First-principles data

Sr2HfRuO6 (I4/m) / DFT-PBEsol / cell volume V 253.5 Å³ / number of atoms in the cell 20 / volume per atom 12.67 Å³
Ba3SSe2 (Immm) / DFT-r2SCAN / cell volume 426.1 Å³ / number of atoms in the cell 12 / volume per atom 35.51 Å³